formula	space group	theory	result
hexagonal strontium copper antimonide SrCuSb	P6̄m2	DFT-r2SCAN	cell volume 79.10 Å³; number of formula units Z 1
hexagonal BaRh₃Ga₂ intermetallic	P6/mmm	DFT-r2SCAN	cell volume 109.8 Å³; number of atoms in the cell 6